DFT results

compound; space group; theory; result
tetragonal ZrNbIr6; P4/mmm; r2SCAN meta-GGA; "energy above hull 0.0 meV/atom; cohesive energy 7.61 eV/atom; states at Fermi level 0.47 per eV per atom; unenhanced Sommerfeld coefficient 8.96 mJ/(mol K²); density 18.34 g/cm³; formation energy with spin-orbit coupling -0.745 eV/atom"
orthorhombic Y3Cu2; Cmmm; r2SCAN meta-GGA; "energy above hull 36 meV/atom; cohesive energy 4.19 eV/atom; states at Fermi level 0.82 per eV per atom; unenhanced Sommerfeld coefficient 9.65 mJ/(mol K²); density 5.41 g/cm³"
hexagonal ScMn6As4; P-6m2; r2SCAN meta-GGA; "energy above hull 59 meV/atom; cohesive energy 3.70 eV/atom; states at Fermi level 0.47 per eV per atom; unenhanced Sommerfeld coefficient 12.1 mJ/(mol K²); density 6.28 g/cm³"
Hf3C2P; P63/mmc; r2SCAN meta-GGA; "energy above hull 1 meV/atom; cohesive energy 7.49 eV/atom; states at Fermi level 0.22 per eV per atom; unenhanced Sommerfeld coefficient 3.12 mJ/(mol K²); density 11.48 g/cm³; formation energy with spin-orbit coupling -1.202 eV/atom"